Simulation summary

Q: What does r²SCAN give for bismuth magnesium zirconium oxide (Bi2MgZrO6) (R3) (at 300 K)?
A: The median mean free path of heat carriers is 35 nm, the v_median of heat-carrying phonons is 2.5 km/s and the median phonon lifetime (heat-carrying modes) is 14 ps.

Task: estimate the r2SCAN+rVV10 result for zinc indium aluminum telluride (ZnInAlTe4) (I-4).
Answer: shear modulus μ 19.3 GPa, Young's modulus E 48.6 GPa, Poisson's ratio (μ) 0.26, density 5.31 g/cm^3, bulk modulus B 33.7 GPa and universal anisotropy index A^U 0.90

Task: estimate the r2SCAN+rVV10 result for Ga3AsTeSe2 (Cm) (at 300 K).
Answer: median mean free path of heat carriers 52 nm, v_median of heat-carrying phonons 1.8 km/s and median phonon lifetime (heat-carrying modes) 27 ps

Task: estimate the Boltzmann transport at a constant relaxation time (r2SCAN's bands fitted to HSE06's, with spin-orbit coupling) result for delafossite CuAlO2 (R-3m) (temperature: 600, bands: hse06, doping: 21).
Answer: thermoelectric power for 10²¹ electrons/cm³ at 600 K assuming a constant relaxation time -110 μV/K, electron conductivity effective mass at n = 10²¹ cm⁻³ and 600 K 0.85 m0, Fermi surface complexity factor at an electron concentration of 10²¹ cm⁻³ and 600 K 3.6, (S²σ)_max for electron doping (CRTA, τ = 10 fs, T = 600 K) 39.6 μW/(cm K²), maximum n-type power factor along the best axis at 600 K (τ = 10 fs) 40.3 μW/(cm K²) and n-type PF_best/PF_worst at 600 K and the optimal doping for the best axis 1.6